Calculated properties

[HISS] Ca8Rh in Fm-3m: bulk modulus B0 = 18 GPa
[DFT-PBEsol] Ti6In2O in Fm-3m, (111) surface, 9.5 Å film: surface energy σ = 2.09 J m-2
[optPBE-vdW] Sc2N in P63mc, (11-20) surface, 9.6 Å film: electronic density of states near the Fermi level (within about 0.2 eV) = 0.990 states/eV per atom
[DFT-r2SCAN] Sc2ZnIn2 in Amm2: ⟨V_Bader⟩(Sc) = 13.4 Å³, ⟨V_Bader⟩(Zn) = 20.6 Å³, ⟨V_Bader⟩(In) = 28.4 Å³
[r²SCAN+rVV10] triclinic C16H10CuF6N2O2 in P-1: calculated electronic band gap = 1.49 eV
[r²SCAN+rVV10 with HSE06 band edges] F-43m CuBr (110) contacted by R-3m As (0001) (remark: this method failed a lab check: a barrier's change between two metals on one substrate): Ec − EF at the interface = 1.28 eV, EF − Ev at the interface = 0.91 eV
[DFT-r2SCAN] TiFe4Si3 in Im-3m: calculated electronic band gap = 0.82 eV
[DFT-HSE06] tetragonal NbPrNaKO5 in P4/nmm (remark: 4f levels left out): calculated electronic band gap = 4.81 eV
[r²SCAN+rVV10] Ba5Sb8S17 in C2/c: density of states effective mass for electrons = 2.7 mₑ, conduction-band effective DOS at 300 K = 1.1e+20 per cm³, splitting between the lowest and second-lowest conduction bands = 0.00 eV, effective mass of a hole (m*h) = 2.4 mₑ, valence band DOS mass = 3.5 mₑ, effective valence band density of states (300 K) = 1.6e+20 per cm³
[DFT-HSE06] zinc blende InP, N substituting for P: total magnetization for charge state q = 0 = 0 Bohr magnetons
[DFT-r2SCAN] orthorhombic Ni3Y4Ge8 in Pmm2: ε2^inter(3 eV) = 14, ε2^inter(5 eV) = 10
[DFT-r2SCAN] VPd2Pt3 in P21/m: nearest-neighbour Pd–Pt distance = 2.66 angstrom, nearest-neighbour V–Pd distance = 2.70 angstrom, nearest-neighbour V–Pt distance = 2.72 angstrom
[r²SCAN with HSE06 band edges] Ca3AlN3 in P21/c, Ca vacancy, site 4e at 0.35 0.72 0.8: zero-phonon line energy E_ZPL for capture of an electron by the defect with charge -1 = 2.81 eV, structural relaxation energy after a defect of charge -1 captures an electron = 0.60 eV, average phonon energy for electron capture in charge state -1 = 54 meV, HR factor S, lower limit (e⁻ capture, charge state -1) = 11.2, classical energy barrier to non-radiative electron capture by the defect in charge state -1 = 2.01 eV, luminescence peak if a centre of charge -1 captures an electron radiatively = 2.20 eV
[DFT-r2SCAN] KLiTiO3 in Cmcm: C11 = 182 GPa, C12 = 29.1 GPa, C13 = 10.8 GPa, C22 = 116 GPa, C23 = 39.2 GPa, C33 = 266 GPa
[r²SCAN+U] orthorhombic FeTmO3 in Pnma (remark: 4f levels left out): calculated electronic band gap = 2.71 eV
[DFT-r2SCAN] α-Cr: calculated electronic band gap = 0.00 eV; vs experiment: band gap 0 eV (bcc, a metal, no gap)